DFT results

BaCaTi₂O₆ [P4/mmm]; LC-ωPBE; calculated band-gap energy 8.52 eV
TiAg₃S₄ [P4̄3m], on the lattice of TiAg3Se4; DFT-PBEsol; calculated band-gap energy 0.00 eV
MoB₂S₄ [P3m1]; DFT-HSE06; calculated band-gap energy 1.90 eV
antiperovskite rubidium auride oxide [Pm3̄m]; DFT-HSE06; calculated band-gap energy 0.99 eV
CdZnTe₂ [I4̄2d]; HSE06+D3; calculated band-gap energy 2.00 eV
K2Cd2Si2O7 [P-31m]; PBE0; calculated band-gap energy 5.11 eV
magnesite (magnesium carbonate); GW (G₀W₀@r2SCAN); calculated band-gap energy 9.15 eV
V3TeI4Cl3 [Cm]; DFT-HSE06; calculated band-gap energy 1.25 eV
MgB [R3̄m]; DFT-HSE06; calculated band-gap energy 0.00 eV
LiLa4NiO8 [Cmmm]; GW (G₀W₀@r2SCAN); calculated band-gap energy 2.93 eV
HfZrIr [Fmmm]; DFT-r2SCAN; calculated band-gap energy 0.00 eV
Ba₃TiS₅ [I4/mcm]; DFT-HSE06; calculated band-gap energy 2.21 eV
YGa₃Al₂ [P3̄m1], (112̄0) slab, 9.0 Å film; DFT-HSE06; calculated band-gap energy 0.00 eV
Fr₂NaLiS₂ [P4̄m2]; DFT-HSE06; calculated band-gap energy 3.08 eV
CeNiSi [I4₁md]; DFT-r2SCAN; calculated band-gap energy 0.00 eV
hilgardite-4M (Ca₂B₅O₉Cl·H₂O); DFT-HSE06; calculated band-gap energy 7.21 eV